[anisotropic Eliashberg theory in r2SCAN] Cu4 Dy1 Zn2 (space group I4/mmm, tetragonal): anisotropic Migdal–Eliashberg critical temperature T_c calculated with r²SCAN = 0.3 K